MnSeO4 (space group Pnma); r2SCAN+U; ⟨μ_spin(Mn)⟩ including induced moments: 5 μ_B
Al35SnAs36 (space group P-3m1, trigonal); r²SCAN; bulk elastic modulus: 92 GPa